1. AgCuPd₂F₈ (P1̄): r2SCAN B0 55 GPa
2. BaZrTe₃ (Pnma): r2SCAN B0 35 GPa
3. MoW₆Al (R3̄m): r2SCAN B0 283 GPa
4. GdMg₂Cu (Cmcm): r2SCAN B0 55 GPa
5. La2O2(O2) (C2/m): r2SCAN B0 128 GPa
6. BiCuS (P1): r2SCAN B0 37 GPa
7. Ta₂NbIr₃ (Imma): r2SCAN B0 278 GPa
8. Pd₆GaSn₂ (P6̄2m): r2SCAN B0 145 GPa
9. TaNb₂Be₉ (R3̄m): r2SCAN B0 162 GPa
10. Ta2Pd3Pt2 (C2/m): r2SCAN B0 249 GPa
11. zinc-blende cadmium(II) selenide: r2SCAN+rVV10 B0 54 GPa [experiment: CdSe (P63mc): bulk modulus 53.2 GPa (ultrasonics)]
12. CuZnW₂O₈ (P1̄): r2SCAN B0 139 GPa
13. Mn₅Ir (Cmmm): r2SCAN B0 106 GPa
14. TiTa₄B₆ (Cmmm): r2SCAN B0 292 GPa
15. monolithium phosphate (Pna2₁): r2SCAN B0 34 GPa
16. Mg14NiVO16 (P4/mmm): r2SCAN+U B0 171 GPa